Q: What does HSE give for the (211) surface of Cu5Sc5O13 (P1) (ending in O over 3 O, from the bulk band edges)?
A: The surface electron affinity is 4.52 eV.

Task: estimate the HSE result for the (110) surface of SrNb8O14 (Pbam) (ending in Sr2O2 over Nb, from the bulk band edges).
Answer: surface electron affinity 2.80 eV